First-principles data

* TlTcH2Cl8 (C2/m): r2SCAN+rVV10 electron density of states mass 5.0 m_e, effective density of conduction states at 300 K 2.8e+20 per cm³, distance to the next conduction band of its spin 0.37 eV, hole mass 0.34 m_e, hole density of states mass 1.5 m_e, effective density of valence states at 300 K 4.5e+19 per cm³
* K4GaCl5 (I4/m): r2SCAN+rVV10 electron density of states mass 6.2 m_e, effective density of conduction states at 300 K 3.9e+20 per cm³, distance to the next conduction band 0.53 eV, hole mass 1.2 m_e, hole density of states mass 4.9 m_e, effective density of valence states at 300 K 2.8e+20 per cm³
* KTmS2 (R-3m): r2SCAN electron density of states mass 1.4 m_e, effective density of conduction states at 300 K 4.2e+19 per cm³, distance to the next conduction band 2.61 eV, hole mass 0.85 m_e, hole density of states mass 1.7 m_e, effective density of valence states at 300 K 5.7e+19 per cm³
* UVF6 (Fm-3m): r2SCAN+U electron density of states mass 20 m_e, effective density of conduction states at 300 K 2.2e+21 per cm³, distance to the next conduction band of its spin 0.00 eV, distance to the conduction bottom of the other spin 0.77 eV, hole mass 13 m_e, hole density of states mass 14 m_e
* RbAuPuSe3 (Cmcm): r2SCAN+rVV10 electron density of states mass 7.4 m_e, effective density of conduction states at 300 K 5e+20 per cm³, distance to the next conduction band of its spin 0.00 eV, hole mass 1.9 m_e, hole density of states mass 3.0 m_e, effective density of valence states at 300 K 1.3e+20 per cm³
* Ca3Te2S (P-3m1): r2SCAN+rVV10 electron density of states mass 1.0 m_e, effective density of conduction states at 300 K 2.5e+19 per cm³, distance to the next conduction band 1.43 eV, hole mass 0.60 m_e, hole density of states mass 0.97 m_e, effective density of valence states at 300 K 2.4e+19 per cm³
* FrRbTe5 (Cm): r2SCAN+rVV10 electron density of states mass 1.5 m_e, effective density of conduction states at 300 K 4.6e+19 per cm³, distance to the next conduction band 0.51 eV, hole mass 0.42 m_e, hole density of states mass 0.46 m_e, effective density of valence states at 300 K 7.9e+18 per cm³
* orthorhombic ErP5O14: r2SCAN electron density of states mass 0.54 m_e, effective density of conduction states at 300 K 9.9e+18 per cm³, distance to the next conduction band 0.76 eV, hole mass 12 m_e, hole density of states mass 8.4 m_e, effective density of valence states at 300 K 6.1e+20 per cm³
* Cs2PdSe2 (Immm): r2SCAN+rVV10 electron density of states mass 3.8 m_e, effective density of conduction states at 300 K 1.8e+20 per cm³, distance to the next conduction band 1.94 eV, hole mass 1.2 m_e, hole density of states mass 1.2 m_e, effective density of valence states at 300 K 3.4e+19 per cm³
* C13H12Br2N2OZn (P-1): r2SCAN+rVV10 electron density of states mass 8.9 m_e, effective density of conduction states at 300 K 6.6e+20 per cm³, distance to the next conduction band 0.13 eV, hole mass 4.5 m_e, hole density of states mass 5.6 m_e, effective density of valence states at 300 K 3.3e+20 per cm³
* Li2Mn3SbO8 (C2/m): r2SCAN+U electron density of states mass 0.80 m_e, effective density of conduction states at 300 K 1.8e+19 per cm³, distance to the next conduction band of its spin 2.00 eV, distance to the conduction bottom of the other spin 0.27 eV, hole mass 2.2 m_e, hole density of states mass 2.2 m_e
* Ca2CrO3(PO4) (Cm): r2SCAN+U electron density of states mass 5.6 m_e, effective density of conduction states at 300 K 3.3e+20 per cm³, distance to the next conduction band of its spin 1.33 eV, distance to the conduction bottom of the other spin 0.88 eV, hole mass 4.8 m_e, hole density of states mass 3.3 m_e
* KLi3B4O8 (R-3): r2SCAN electron density of states mass 0.76 m_e, effective density of conduction states at 300 K 1.6e+19 per cm³, distance to the next conduction band 1.06 eV, hole mass 12 m_e, hole density of states mass 12 m_e, effective density of valence states at 300 K 1.1e+21 per cm³
* Na5SrTaP4 (Cc): r2SCAN electron density of states mass 0.89 m_e, effective density of conduction states at 300 K 2.1e+19 per cm³, distance to the next conduction band 0.52 eV, hole mass 5.5 m_e, hole density of states mass 10 m_e, effective density of valence states at 300 K 8.2e+20 per cm³
* Ba3Te2O9 (R-3c): r2SCAN electron density of states mass 0.47 m_e, effective density of conduction states at 300 K 8e+18 per cm³, distance to the next conduction band 0.80 eV, hole mass 2.8 m_e, hole density of states mass 2.5 m_e, effective density of valence states at 300 K 9.8e+19 per cm³
* WCl5 (C2/m): r2SCAN+U+rVV10 electron density of states mass 4.9 m_e, effective density of conduction states at 300 K 2.7e+20 per cm³, distance to the next conduction band of its spin 0.00 eV, distance to the conduction bottom of the other spin 0.59 eV, hole mass 21 m_e, hole density of states mass 9.6 m_e